Simulation summary

compound	symmetry	functional	average interband ε₂ between 800 and 2500 nm
Al3 Co1	No. 62	r2SCAN	25